Calculated properties

Within DFT (r2SCAN), YHf2NbO8 [Cm] is found to have a volume of the conventional unit cell (Z = 2) of 282.0 Å³ and a volume per atom of 11.75 Å³.